With DFT (r2SCAN), we obtain for Au₂Ga₂Sb (gold gallium antimonide) (space group P3̄m1) a unit-cell volume (Z = 1) of 104.1 Å³.